Crystal, Space group, Case, Functional, Result, lab value
cubic PdGa₂Cl₆, "Fm3̄m, #225", -, HSE06 hybrid DFT, calculated bandgap 1.62 eV, -
cubic aluminum, "Fm3̄m, #225", +2% uniaxial strain along [001], GGA-PBEsol, calculated bandgap 0.00 eV, "unstrained Al (Fm-3m): band gap 0 eV (a metal, no gap)"
SnGe4Si, I-4m2, -, LAK, m_h* (harmonic average over directions) 0.088 m_e, -
tetragonal HfZrTiN₃, "I4mm, #107", -, r2SCAN meta-GGA, cell volume per atom 11.2 A^3/atom, -
hexagonal Y₂Ni₂I, "P6̄m2, #187", -, r2SCAN+rVV10, enthalpy of formation -0.72 eV atom⁻¹, -
orthorhombic Li₅AgAs₂, "Pmmn, #59", -, r2SCAN meta-GGA, effective mass of electrons 0.27 m_e, -
tetragonal IrRhNiAl₃, "P4mm, #99", -, GGA-PBEsol, minimum optical phonon frequency ω_min at the Γ point (imaginary modes negative) 106.1 cm^-1; basal-plane resistivity due to electron-phonon scattering at room temperature 10.62 uOhm cm; phonon contribution to the c-axis resistivity at room temperature 14.93 uOhm cm; electron-phonon coupling strength λ 0.369; average distance an electron travels between collisions at room temperature 21.66 nm, -
orthorhombic La₂YbRh₂, "Cmmm, #65", -, GGA-PBE, cell volume per atom 27.0 A^3/atom, -
monoclinic NaPdF₄, "P2₁/c, #14", -, GGA-PBE, mass density 3.95 g cm⁻³; E_hull (compound itself excluded from the hull) 2 meV/atom; atomisation energy per atom 3.40 eV atom⁻¹; total DOS at the Fermi energy 0.23 per eV per atom, -
Ga4(NH3)(NH2)Cl9, P1, -, r2SCAN+D4, calculated minimum direct band gap 4.66 eV, -
monoclinic CuWO₃F₂, "Cc, #9", transition: Néel, "r2SCAN linear response, mean field", Néel temperature in the mean-field approximation (linear response) 22 K, -
blue gold (AuIn₂), -, -1% biaxial strain in the (001) plane, r2SCAN meta-GGA, resistivity ρ at 300 K 7.5 uOhm cm, unstrained AuIn2 (Fm-3m): resistivity 6.3 μΩ cm (273 K)
tetragonal Ti₂MnFeCo₄, "P4/mmm, #123", -, r2SCAN meta-GGA, enthalpy of formation -0.33 eV atom⁻¹, -
monoclinic K₂Zn₂O₃, "P2₁/c, #14", -, HSE06 hybrid DFT, calculated bandgap 3.15 eV, -
InSe, R-3m, -, r2SCAN+rVV10, mass density 5.44 g cm⁻³; E_hull (compound itself excluded from the hull) -38 meV/atom; atomisation energy per atom 3.32 eV atom⁻¹, "InSe (rhombohedral, R3m): density 5.53 g/cm³"
BiCl3, P63/m, no spin, r2SCAN+rVV10, calculated bandgap 3.48 eV, -